Computed values

formula  symmetry  method  λ
cubic Ga4SmCa  #216  linear response in r2SCAN  0.55